Simulation summary

Formula	Space group	Method	Result
AuNa4Sn	Fmmm	r2SCAN	energy above the hull (EAH) 17 meV/atom; E_coh 2.10 eV atom⁻¹; electronic DOS g(E_F) 0.38 per eV per atom; band-structure Sommerfeld coefficient γ_band 5.34 mJ/(mol K²); crystal density 4.44 g/cm^3; formation enthalpy with spin-orbit coupling -0.268 eV atom⁻¹
AlLa2MnO6	P4/mmm	r²SCAN+U	energy above the hull (EAH) 46 meV/atom; electronic DOS g(E_F) 0.08 per eV per atom; band-structure Sommerfeld coefficient γ_band 1.8 mJ/(mol K²); crystal density 6.63 g/cm^3
Ni12AlSn3	P4/mmm	r2SCAN	energy above the hull (EAH) 10 meV/atom; E_coh 4.52 eV atom⁻¹; electronic DOS g(E_F) 0.51 per eV per atom; band-structure Sommerfeld coefficient γ_band 19.2 mJ/(mol K²); crystal density 9.28 g/cm^3; formation enthalpy with spin-orbit coupling -0.196 eV atom⁻¹
Y2Pt4Ga3Al	P-4m2	r2SCAN	energy above the hull (EAH) 28 meV/atom; E_coh 5.40 eV atom⁻¹; electronic DOS g(E_F) 0.55 per eV per atom; band-structure Sommerfeld coefficient γ_band 13.1 mJ/(mol K²); crystal density 10.89 g/cm^3; formation enthalpy with spin-orbit coupling -1.076 eV atom⁻¹
CdO6PuRb2	Fm-3m	r2SCAN	energy above the hull (EAH) 64 meV/atom; E_coh 4.20 eV atom⁻¹; electronic DOS g(E_F) 0.35 per eV per atom; band-structure Sommerfeld coefficient γ_band 8.3 mJ/(mol K²); crystal density 6.72 g/cm^3; formation enthalpy with spin-orbit coupling -1.996 eV atom⁻¹
Au4LaSb	F-43m	r2SCAN	energy above the hull (EAH) 107 meV/atom; E_coh 3.85 eV atom⁻¹; electronic DOS g(E_F) 0.17 per eV per atom; band-structure Sommerfeld coefficient γ_band 2.34 mJ/(mol K²); crystal density 13.34 g/cm^3; formation enthalpy with spin-orbit coupling -0.494 eV atom⁻¹
MnMoNbTi	F-43m	r2SCAN	energy above the hull (EAH) 72 meV/atom; E_coh 5.05 eV atom⁻¹; electronic DOS g(E_F) 1.06 per eV per atom; band-structure Sommerfeld coefficient γ_band 9.96 mJ/(mol K²); crystal density 7.73 g/cm^3
CoNi3Si4	Pm	r2SCAN	energy above the hull (EAH) 8 meV/atom; E_coh 5.14 eV atom⁻¹; electronic DOS g(E_F) 0.25 per eV per atom; band-structure Sommerfeld coefficient γ_band 4.72 mJ/(mol K²); crystal density 6.11 g/cm^3
InRhTi	P-62m	r2SCAN	energy above the hull (EAH) 83 meV/atom; E_coh 4.73 eV atom⁻¹; electronic DOS g(E_F) 0.35 per eV per atom; band-structure Sommerfeld coefficient γ_band 2.52 mJ/(mol K²); crystal density 8.71 g/cm^3
Pt2InSb	Pbcm	r2SCAN	energy above the hull (EAH) 7 meV/atom; E_coh 4.64 eV atom⁻¹; electronic DOS g(E_F) 0.38 per eV per atom; band-structure Sommerfeld coefficient γ_band 3.60 mJ/(mol K²); crystal density 12.73 g/cm^3; formation enthalpy with spin-orbit coupling -0.529 eV atom⁻¹
Cl7Cu4Rb	Pmn21	r²SCAN+U+rVV10	energy above the hull (EAH) 19 meV/atom; electronic DOS g(E_F) 0.14 per eV per atom; band-structure Sommerfeld coefficient γ_band 3.8 mJ/(mol K²); crystal density 3.55 g/cm^3
CoMg14Sb	P-6m2	r2SCAN	energy above the hull (EAH) 114 meV/atom; E_coh 1.92 eV atom⁻¹; electronic DOS g(E_F) 0.40 per eV per atom; band-structure Sommerfeld coefficient γ_band 15.0 mJ/(mol K²); crystal density 2.52 g/cm^3; formation enthalpy with spin-orbit coupling 0.033 eV atom⁻¹
Ca3Cu6P5	Pmmn	r2SCAN	energy above the hull (EAH) 36 meV/atom; E_coh 3.99 eV atom⁻¹; electronic DOS g(E_F) 0.30 per eV per atom; band-structure Sommerfeld coefficient γ_band 9.8 mJ/(mol K²); crystal density 4.89 g/cm^3
Ca2LaN2	R-3m	r²SCAN+rVV10	energy above the hull (EAH) 24 meV/atom; E_coh 4.82 eV atom⁻¹; electronic DOS g(E_F) 0.16 per eV per atom; band-structure Sommerfeld coefficient γ_band 1.85 mJ/(mol K²); crystal density 3.72 g/cm^3
PRhTa	P-62m	r2SCAN	energy above the hull (EAH) 46 meV/atom; E_coh 6.44 eV atom⁻¹; electronic DOS g(E_F) 0.38 per eV per atom; band-structure Sommerfeld coefficient γ_band 2.67 mJ/(mol K²); crystal density 12.27 g/cm^3; formation enthalpy with spin-orbit coupling -0.838 eV atom⁻¹
Cu3LaY	Cmcm	r2SCAN	energy above the hull (EAH) 13 meV/atom; E_coh 4.15 eV atom⁻¹; electronic DOS g(E_F) 0.70 per eV per atom; band-structure Sommerfeld coefficient γ_band 8.30 mJ/(mol K²); crystal density 6.60 g/cm^3
Al6CoGa2	P-62m	r2SCAN	energy above the hull (EAH) 54 meV/atom; E_coh 3.67 eV atom⁻¹; electronic DOS g(E_F) 0.26 per eV per atom; band-structure Sommerfeld coefficient γ_band 5.58 mJ/(mol K²); crystal density 4.25 g/cm^3
AsMnNi5	P4/mmm	r2SCAN	energy above the hull (EAH) 45 meV/atom; E_coh 4.37 eV atom⁻¹; electronic DOS g(E_F) 0.67 per eV per atom; band-structure Sommerfeld coefficient γ_band 10.99 mJ/(mol K²); crystal density 8.35 g/cm^3
Ag5Sc6Sn	Immm	r2SCAN	energy above the hull (EAH) 31 meV/atom; E_coh 3.83 eV atom⁻¹; electronic DOS g(E_F) 0.71 per eV per atom; band-structure Sommerfeld coefficient γ_band 20.0 mJ/(mol K²); crystal density 6.30 g/cm^3; formation enthalpy with spin-orbit coupling -0.350 eV atom⁻¹
ScCuGe	P63mc	r2SCAN	energy above the hull (EAH) 0.0 meV/atom; E_coh 4.64 eV atom⁻¹; electronic DOS g(E_F) 0.12 per eV per atom; band-structure Sommerfeld coefficient γ_band 0.84 mJ/(mol K²); crystal density 6.15 g/cm^3
Hf2FeNi9	P4/mmm	r2SCAN	energy above the hull (EAH) 40 meV/atom; E_coh 5.28 eV atom⁻¹; electronic DOS g(E_F) 0.31 per eV per atom; band-structure Sommerfeld coefficient γ_band 8.8 mJ/(mol K²); crystal density 10.82 g/cm^3; formation enthalpy with spin-orbit coupling -0.341 eV atom⁻¹
AuFeNi6	P4/mmm	r2SCAN	energy above the hull (EAH) 54 meV/atom; E_coh 4.51 eV atom⁻¹; electronic DOS g(E_F) 0.71 per eV per atom; band-structure Sommerfeld coefficient γ_band 13.44 mJ/(mol K²); crystal density 10.86 g/cm^3; formation enthalpy with spin-orbit coupling -0.022 eV atom⁻¹
Sr5Au2Zn	I4/mcm	r2SCAN	energy above the hull (EAH) 7 meV/atom; E_coh 2.65 eV atom⁻¹; electronic DOS g(E_F) 0.55 per eV per atom; band-structure Sommerfeld coefficient γ_band 10.40 mJ/(mol K²); crystal density 5.40 g/cm^3; formation enthalpy with spin-orbit coupling -0.490 eV atom⁻¹
HLaPb	Cmcm	r2SCAN	energy above the hull (EAH) 0.0 meV/atom; E_coh 3.76 eV atom⁻¹; electronic DOS g(E_F) 0.26 per eV per atom; band-structure Sommerfeld coefficient γ_band 1.80 mJ/(mol K²); crystal density 8.67 g/cm^3; formation enthalpy with spin-orbit coupling -0.758 eV atom⁻¹